At the DFT (PBEsol) level, NbCo2Cu (space group P4/mmm) (on the lattice of NbCo2Al) shows a mean nearest-neighbour (NN) spacing of 2.507 Å and an average nearest-neighbor distance at the 8-coordinate Cu site of 2.468 Å.
At the DFT (PBEsol) level, ZrAg (space group P4/nmm) (on the lattice of TiAg) shows a mean nearest-neighbour (NN) spacing of 2.792 Å and an average nearest-neighbor distance at the 12-coordinate Zr site of 2.910 Å.
At the DFT (PBE) level, the (001) facet of epsilon-iron monosilicide (8.9 Å film) (remark: doubtful) shows a mean nearest-neighbour (NN) spacing of 2.296 Å, a slab thickness between the outermost nuclei of 7.401 Å and a min. internuclear distance of 2.269 Å.
At the DFT (PBEsol) level, the (110) facet of Fe2Ni (space group Cmme) (3.5 Å film) shows a mean nearest-neighbour (NN) spacing of 2.290 Å and a min. internuclear distance of 2.214 Å.
According to DFT (PBEsol), strontium selenide (SrSe) (space group Fm-3m) (on the lattice of BaSe) has a mean nearest-neighbour (NN) spacing of 3.279 Å and an average nearest-neighbor distance at the 6-coordinate Sr site of 3.279 Å.
At the DFT (PBEsol) level, TiCoAs (space group F-43m) (on the lattice of TiCoSb) shows a mean nearest-neighbour (NN) spacing of 2.519 Å and an average nearest-neighbor distance at the 4-coordinate As site of 2.519 Å.
At the DFT (PBEsol) level, RuZr3N4 (space group I4/mmm) (on the lattice of HfZr3N4) shows a mean nearest-neighbour (NN) spacing of 2.260 Å and an average nearest-neighbor distance at the 6-coordinate Ru site of 2.279 Å.
At the DFT (PBEsol) level, NiAgRh2 (space group I4/mmm) (on the lattice of NiAgCu2) shows a mean nearest-neighbour (NN) spacing of 2.580 Å and an average nearest-neighbor distance at the 12-coordinate Rh site of 2.598 Å.
At the DFT (PBEsol) level, WNbMo2 (space group P2/m) (on the lattice of TaNbMo2) shows a mean nearest-neighbour (NN) spacing of 2.739 Å and an average nearest-neighbor distance at the 8-coordinate W site of 2.763 Å.
At the DFT (PBEsol) level, InAl2As3 (space group P3m1) (on the lattice of InAl2Sb3) shows a mean nearest-neighbour (NN) spacing of 2.668 Å and an average nearest-neighbor distance at the 4-coordinate As site of 2.722 Å.
At the DFT (PBEsol) level, ScAlN2 (space group P3m1) (on the lattice of ScGaN2) shows a mean nearest-neighbour (NN) spacing of 1.977 Å and an average nearest-neighbor distance at the 4-coordinate Al site of 1.975 Å.
According to DFT (PBE), the (110) surface of KI (space group Pm-3m) (6.1 Å film) has a mean nearest-neighbour (NN) spacing of 3.639 Å, a slab thickness between the outermost nuclei of 3.175 Å and a min. internuclear distance of 3.639 Å.
According to DFT (PBEsol), the (100) surface of InBiGaAlSb4 (space group I-4) (6.4 Å film) has a mean nearest-neighbour (NN) spacing of 2.703 Å, a slab thickness between the outermost nuclei of 6.134 Å and a min. internuclear distance of 2.643 Å.
According to PBE+D3(BJ), a sheet of AgP2VSe6 (space group C2) (1 layer) has a mean nearest-neighbour (NN) spacing of 2.312 Å, a vertical distance between the top and bottom atoms of 3.487 Å, a cell parameter a of 6.283 Å and a lattice parameter b of 11.01 Å.
At the DFT (PBEsol) level, Pt2Ga3 (space group P-3m1) (on the lattice of Pt2Al3) shows a mean nearest-neighbour (NN) spacing of 2.504 Å and an average first-shell bond length around the Ga site of 2.748 Å.
According to PBE+D3(BJ), an ultrathin sheet of PtTe (space group R-3m) (2 layers) has a mean nearest-neighbour (NN) spacing of 2.608 Å, a vertical distance between the top and bottom atoms of 10.53 Å and an average spacing between neighboring layers of 6.555 Å.